Simulation summary

crystal	space group	theory	conventional cell volume [Å³]	number of formula units Z
Sn7Si	P-4m2	GFN1-xTB (tight binding)	259.9	1